BaTiTeO6 (P-31c)
functional: r²SCAN
rms thermal displacement of Ba atoms parallel to c at 298 K: 0.080 Å
√⟨u_⊥c²⟩ of Ba at 298 K: 0.108 Å
rms thermal displacement of Ti atoms parallel to c at 298 K: 0.106 Å
√⟨u_⊥c²⟩ of Ti at 298 K: 0.073 Å
rms thermal displacement of Te atoms parallel to c at 298 K: 0.081 Å
√⟨u_⊥c²⟩ of Te at 298 K: 0.069 Å

HgMg3S4 (Pmn21, No. 31)
functional: r²SCAN
rms displacement u_rms of Mg along [100] at T = 298 K: 0.116 Å
rms vibrational amplitude of Mg in the b direction at 298 K: 0.118 Å
rms thermal displacement of Mg atoms parallel to c at 298 K: 0.124 Å
rms displacement u_rms of Hg along [100] at T = 298 K: 0.145 Å
rms vibrational amplitude of Hg in the b direction at 298 K: 0.149 Å
rms thermal displacement of Hg atoms parallel to c at 298 K: 0.150 Å

ScB2C2 (Pbam)
functional: r²SCAN
rms displacement u_rms of C along [100] at T = 298 K: 0.051 Å
rms vibrational amplitude of C in the b direction at 298 K: 0.050 Å
rms thermal displacement of C atoms parallel to c at 298 K: 0.075 Å

stannite Ag2SnTe4Zn
functional: r2SCAN+rVV10
rms thermal displacement of Ag atoms parallel to c at 298 K: 0.186 Å
√⟨u_⊥c²⟩ of Ag at 298 K: 0.183 Å
rms thermal displacement of Zn atoms parallel to c at 298 K: 0.148 Å
√⟨u_⊥c²⟩ of Zn at 298 K: 0.141 Å
rms thermal displacement of Sn atoms parallel to c at 298 K: 0.124 Å
√⟨u_⊥c²⟩ of Sn at 298 K: 0.119 Å

monoclinic nickel diphosphide
functional: r²SCAN
rms displacement u_rms of Ni along [100] at T = 298 K: 0.086 Å
rms vibrational amplitude of Ni in the b direction at 298 K: 0.059 Å
rms thermal displacement of Ni atoms parallel to c at 298 K: 0.058 Å
rms displacement u_rms of P along [100] at T = 298 K: 0.079 Å
rms vibrational amplitude of P in the b direction at 298 K: 0.061 Å
rms thermal displacement of P atoms parallel to c at 298 K: 0.060 Å

dicalcium aluminosilicate (P21, No. 4)
functional: r²SCAN
rms displacement u_rms of Ca along [100] at T = 298 K: 0.086 Å
rms vibrational amplitude of Ca in the b direction at 298 K: 0.100 Å
rms thermal displacement of Ca atoms parallel to c at 298 K: 0.103 Å
rms displacement u_rms of Al along [100] at T = 298 K: 0.073 Å
rms vibrational amplitude of Al in the b direction at 298 K: 0.070 Å
rms thermal displacement of Al atoms parallel to c at 298 K: 0.068 Å

sodium iron(II) phosphate (Pnma, No. 62)
functional: r2SCAN+U
rms displacement u_rms of Na along [100] at T = 298 K: 0.138 Å
rms vibrational amplitude of Na in the b direction at 298 K: 0.105 Å
rms thermal displacement of Na atoms parallel to c at 298 K: 0.092 Å
rms displacement u_rms of Fe along [100] at T = 298 K: 0.077 Å
rms vibrational amplitude of Fe in the b direction at 298 K: 0.080 Å
rms thermal displacement of Fe atoms parallel to c at 298 K: 0.085 Å

low-temperature NaO6Si2Ti pyroxene
functional: r2SCAN+U
rms displacement u_rms of Na along [100] at T = 298 K: 0.114 Å
rms vibrational amplitude of Na in the b direction at 298 K: 0.123 Å
rms thermal displacement of Na atoms parallel to c at 298 K: 0.129 Å
rms displacement u_rms of Ti along [100] at T = 298 K: 0.065 Å
rms vibrational amplitude of Ti in the b direction at 298 K: 0.065 Å
rms thermal displacement of Ti atoms parallel to c at 298 K: 0.064 Å